* melt-quenched amorphous Si₀.₉₂Zr₀.₀₈O₁.₅₃N₀.₃₁: r2SCAN+rVV10 (remark: a learned potential made the glass) density d 2.74 g/cm3
* NiPdAuIn [Pmmm]: r2SCAN meta-GGA (remark: metallic, and in good metals electrons carry most of the heat) electronic heat conductivity λe at 300 K by the Wiedemann–Franz–Lorenz law 65 W/(m·K), Pugh's ratio B/G 2.66, longitudinal acoustic velocity 4.33 km s⁻¹, transverse speed of sound 2.17 km s⁻¹, average elastic wave velocity vm 2.43 km s⁻¹, Debye temperature TD 290 K, κL,min 0.77 W/(m·K)
* TiPrLiO4 [P4/nmm]: r2SCAN shifted to the HSE06 gap n∞ 2.05, ε_inf 4.21, refractive index at 589 nm 2.10, long-wavelength birefringence 0.030, Δn(589 nm) 0.023, Abbe number Vd 31
* Ba2CaBi2 [Cmc21], Co on Ca's site, in the growth that favours it most: r2SCAN+rVV10 with HSE06 band edges defect formation energy E^f for a mid-gap Fermi level 2.23 eV
* PtCuAl6 [P4/mmm], neutral Al-on-Pt antisite, 32-atom cell, from the pure elements: DFT (PBEsol) ΔEf 1.95 eV
* SrLaSeS [R3m]: r2SCAN+rVV10 (remark: metallic, and in good metals electrons carry most of the heat) Pugh's ratio B/G 1.72, longitudinal acoustic velocity 4.74 km s⁻¹, transverse speed of sound 2.71 km s⁻¹, average elastic wave velocity vm 3.01 km s⁻¹, Debye temperature TD 297 K, κL,min 0.62 W/(m·K)
* LiAg4I5 [R-3m]: MACE-MPA-0 (machine-learned potential) bulk elastic modulus 29 GPa
* Pd3Ca2 [Immm]: r2SCAN meta-GGA formation enthalpy -0.69 eV/atom